Calculated properties

Q: What does r2SCAN+U give for CaFeO8P2Sr (#2) (at a temperature of 300 K)?
A: The phononic part of the thermal conductivity for heat flow along the crystallographic a axis is 2.1 W/m·K, the lattice contribution to the b-axis thermal conductivity is 2.0 W/m·K and the κL along c is 1.9 W/m·K.